First-principles data

Crystal & Space group & Case & Theory & Remark & Result \\
\hline
BaTm$_2$CoO$_5$ & No. 62 & - & r2SCAN+U & - & conduction-band effective mass 6.40 m0 \\
SrNb2O6 & Pbcn & on the lattice of CaNb2O6 & GGA-PBEsol & - & conduction-band effective mass 2.76 m0 \\
Ba2CrZrO6 & I4/mmm & - & r2SCAN+U shifted to the HSE06 gap & - & direct contribution to the absorption coefficient at 589 nm 0.043 per μm; limiting efficiency of a 0.5-micrometre-thick solar cell based on the direct absorption spectrum 10.6 % \\
CuAu-ordered In$_{0.5}$Al$_{0.5}$As & - & - & r2SCAN and r2SCAN+rVV10 & signs depend on the cell's orientation & linear electrooptic coefficient r51 (ionic term) -0.42 pm/V; linear electrooptic coefficient r13 (ionic term) -0.82 pm/V \\
Zr$_3$ZnC & No. 63 & - & r2SCAN meta-GGA & - & intrinsic resistivity at 300 K 61 uOhm cm \\
Li2HfO3 & C2/c & self-trapped hole & r2SCAN meta-GGA & - & stabilisation energy of the self-trapped state 0.77 eV; energy level above the valence band maximum 2.37 eV; lattice deformation energy 1.60 eV \\
Ti$_3$NiIr$_2$Al$_3$ & No. 189 & - & r2SCAN meta-GGA & - & electric field gradient (EFG) V$_{zz}$ at titanium nuclei 3.55 ×10²¹ V/m²; η$_Q$(Ti) 0.26; absolute value of eQV_zz/h at the titanium nucleus 21.2 MHz; highest Ti NQR frequency 4.51 MHz; electric field gradient (EFG) V$_{zz}$ at nickel nuclei 1.67 ×10²¹ V/m²; η$_Q$(Ni) 0.00 \\
La3Zn2In2 & C2/m & - & r2SCAN meta-GGA & - & electronic DOS at the Fermi energy 0.87 per eV per atom \\
melt-quenched amorphous Ga$_{10}$Sb$_{14}$Te$_{59.3}$Se$_{16.7}$ (at.%) & - & - & HSE06 hybrid DFT & a learned potential made the glass & computed band gap excluding tail states 1.256 eV \\
Sr$_2$CaO$_3$ & No. 70 & n-type carriers & HSE06 with spin–orbit coupling & - & S (900 K, doping 1e+18 cm⁻³) -659 uV/K; S (900 K, doping 1e+19 cm⁻³) -461 uV/K; S (900 K, doping 1e+20 cm⁻³) -266 uV/K; S (900 K, doping 1e+21 cm⁻³) -96 uV/K \\
IrSbTe & No. 29 & - & r2SCAN meta-GGA & - & volume per atom 22 Å^3/atom \\
FrAgHfTe3 & P21/m & - & r2SCAN+rVV10 & - & VBM-referenced center of mass of the occupied Te 5p partial DOS -2.66 eV \\